Calculated properties

Q: What does rVV10 give for a 2D sheet of NbW$_{2}$Mo$_{2}$S$_{10}$ (space group Cm, monoclinic) (2 layers)?
A: The electron work function is 5.9 eV.

Q: What does HSE give for AgMgF$_{3}$(01$\bar{1}$2) surface (space group R$\bar{3}$c, rhombohedral) (F termination above Mg, from the bulk band edges)?
A: The valence band maximum below the vacuum level is 7.5 eV.

Q: What does r2SCAN+rVV10 with HSE06 band edges give for a vacant potassium site in KNaTe (space group Pnma, orthorhombic) (remark: further charges may be stable)?
A: The ZPL position for electron capture by a center of charge 0 is 2.22 eV, the lattice reorganization energy λ (e⁻ capture, initial q = 0) is 0.47 eV, the ⟨ħω⟩ (e⁻ capture, initial q = 0) is 16 meV, the lower-bound Huang-Rhys factor for capture of an electron by the defect with charge 0 is 29.0, the classical barrier for electron capture by multiphonon emission at a center of charge 0 is 1.62 eV and the PL peak position for radiative electron capture by the 0 charge state is 1.75 eV.

Task: estimate the PET-OMat-S+D3(BJ) (machine-learned potential) result for C$_{2}$F$_{6}$O$_{3}$ (space group P$\bar{1}$, triclinic) (at 4.5 GPa).
Answer: frequency of the lowest Γ-point optical mode (negative values denote imaginary frequencies) 59.37 1/cm

Task: estimate the PBEsol+SOC result for TiVRu$_{2}$Si$_{4}$ (space group P4/mmm, tetragonal).
Answer: N(E) within ~0.2 eV of E$_{F}$ 0.593 states/eV per atom

Q: What does r²SCAN give for MoCoAs$_{2}$ (space group P6$_{3}$/mmc, hexagonal)?
A: The minimum Co–As interatomic distance is 2.36 Å and the minimum Mo–As interatomic distance is 2.56 Å.

Task: estimate the r2SCAN + SOC result for Sb2OSe2 (space group C2/m) (remark: The undoped crystal's own electrons and holes change the coefficient by 10 μV/K or more up to 10¹⁹ per cm³ at 900 K, and the second set's often at heavier doping and lower temperature too. Those values, of which some even have their sign reversed, hang on the gap, and on giving electrons and holes the same relaxation time. r2SCAN usually makes a gap too narrow. HSE06 gives these bands a gap of 1.35 eV).
Answer: intrinsic thermopower along the most conductive direction at 600 K -924 μV K⁻¹, intrinsic thermopower along the most conductive direction at 900 K -641 μV K⁻¹, Seebeck coeff. (intrinsic, 2nd most conductive direction, 600 K) 389 μV K⁻¹, Seebeck coeff. (intrinsic, 2nd most conductive direction, 900 K) 141 μV K⁻¹, Seebeck coefficient S of the undoped material at 600 K along the principal axis of lowest conductivity 856 μV K⁻¹ and Seebeck coefficient S of the undoped material at 900 K along the principal axis of lowest conductivity 649 μV K⁻¹

Q: What does r2SCAN + SOC give for Ni5Ru (space group Cmmm)?
A: The magnetocrystalline anisotropy constant is 1.47 MJ/m³, the MAE is 0.10 meV per magnetic atom, the magnetocrystalline anisotropy field μ₀H_A is 3.8 T, the hardness parameter κ is 1.41, the BH_max limit is 186 kJ/m³ and the magnetic polarization J (spin only) is 0.97 T.

Q: What does SevenNet-l3i5 (machine-learned potential) give for neutral carbon in an interstitial position in VIrRh$_{2}$ (space group P4/mmm, tetragonal) (32-atom cell, from the pure elements)?
A: The ΔE$_{f}$ is 1.7 eV.

Task: estimate the HSE result for the sulfur-sulfur pair ($\mathrm{S_{N}}$–$\mathrm{S_{N}}$) in boron nitride (space group F$\bar{4}$3m, cubic).
Answer: association energy for ($\mathrm{S_{N}}$–$\mathrm{S_{N}}$)$^{2+}$ from $\mathrm{S_{N}}^{+}$ + $\mathrm{S_{N}}^{+}$ (positive if bound) -0.73 eV and association energy for ($\mathrm{S_{N}}$–$\mathrm{S_{N}}$)$^{0}$ from $\mathrm{S_{N}}^{+}$ + $\mathrm{S_{N}}^{+}$ + 2 e⁻ (positive if bound) 0.57 eV

Task: estimate the GGA-PBEsol result for milotaite (PdSbSe).
Answer: intrinsic resistivity at 300 K 38 uOhm cm

Task: estimate the r²SCAN result for K2SrP2O6 (space group C2/m).
Answer: average on-site force constant of K 35 N/m, average on-site force constant of Sr 138 N/m, average on-site force constant of P 914 N/m and average on-site force constant of O 304 N/m

Q: What does r2SCAN+rVV10 give for AuZrF$_{6}$ (space group P$\bar{1}$, triclinic)?
A: The elastic constant C$_{24}$ is -3.5 GPa, the elastic constant C$_{25}$ is 1.0 GPa, the elastic constant C$_{26}$ is 7.9 GPa, the elastic constant C$_{34}$ is -3.9 GPa, the elastic constant C$_{35}$ is 8.0 GPa and the elastic constant C$_{36}$ is 9.0 GPa.

Task: estimate the G0W0 from r2SCAN result for Ag$_{3}$Zn$_{5}$Al$_{3}$ (space group R3m, rhombohedral) (start: r²SCAN).
Answer: G0W0 electron lifetime at 2 eV 12.9 fs, electron inelastic mean free path λ at 2 eV in the G0W0 approximation 12.7 nm, quasihole lifetime at 2 eV from one-shot GW 12.5 fs, hole λ$_{inel}$ (2 eV, G₀W₀) 12.4 nm and electron inelastic mean free path λ at 5 eV in the G0W0 approximation 3.7 nm

Task: estimate the HSE result for the (001) surface of Ba2La(CO3)3F (space group P21/m) (ending in O over C, from the bulk band edges).
Answer: surface electron affinity χ 0.3 eV

Task: estimate the r²SCAN result for Ca$_{5}$CuAg$_{2}$ (space group Pbam, orthorhombic).
Answer: ρ × λ (worst axis) 26.5 ×10⁻¹⁶ Ω m²